Calculated properties

With optB86b-vdW, we obtain for CuNbTe2 (P21/m) a magnetic moment per atom of 0.00 Bohr magnetons per atom.